{"formula": "Li₈Zn₂Ge₃", "sg": "R3̄c, No. 167", "xc": "DFT-r2SCAN", "quadrupole coupling size (Ge) [MHz]": 23.5, "highest NQR line (Ge) [MHz]": 3.80}